First-principles data

* α'-distrontium silicate (space group #62): r2SCAN meta-GGA conventional cell volume (Z = 4) 389.2 Å³, volume per atom 13.90 Å³
* Mo3N (molybdenum nitride) (space group #182): DFT-LDA conventional cell volume 101.7 Å³, number of formula units Z 2, volume per atom 12.72 Å³
* TiWCN (space group #160): rev-vdW-DF2 conventional cell volume (hexagonal axes) 120.7 Å³, number of atoms in the cell 12
* Pa2AsSe (space group #166): r2SCAN meta-GGA cell volume (hexagonal axes) 286.6 Å³, number of atoms in the cell 12
* Ga-Al compound GaAl11 (space group #38): RPBE volume of the conventional unit cell (24 atoms) 400.3 Å³
* BaCaRuAlO6 (space group #216): MACE-MPA-0 (machine-learned potential) (remark: not the ground state) unit cell volume (Z = 4) 481.0 Å³
* NbNiB2 (niobium nickel boride) (space group #62): DFT (PBEsol) unit-cell volume (Z = 4) 151.1 Å³, volume per atom 9.443 Å³
* chalcopyrite AgGaS2 (space group I-42d): r²SCAN+D4 unit-cell volume (Z = 4) 339.6 Å³, volume per atom 21.23 Å³
* cubic perovskite barium metagermanate (space group #221): r2SCAN meta-GGA conventional cell volume (Z = 1) 60.26 Å³
* zirconium disilicide (space group #65): WC unit cell volume 201.0 Å³, number of formula units Z 4
* Cd5OS4 (space group #119): DFT (PBEsol) cell volume V (20 atoms) 452.2 Å³
* KNbS6 (potassium niobium sulfide) (space group #9): r2SCAN meta-GGA volume of the unit cell (32 atoms) 788.2 Å³, volume per atom 24.63 Å³
* Zr-Ti-Co-Cu compound Zr2TiCo3Cu6 (space group #63): DFT (PBEsol) volume of the conventional unit cell (Z = 4) 611.6 Å³, volume per atom 12.74 Å³
* Ba4CoS5 (barium cobalt sulfide) (space group #29): r2SCAN meta-GGA unit cell volume 2410 Å³, number of atoms in the cell 80, volume per atom 30.12 Å³
* K2PtS (potassium platinum sulfide) (space group #164): r2SCAN meta-GGA unit-cell volume 114.0 Å³, number of formula units Z 1
* B3InP4 (space group P-4m2): MACE-MPA-0 (machine-learned potential) volume of the unit cell (Z = 1) 115.1 Å³, volume per atom 14.39 Å³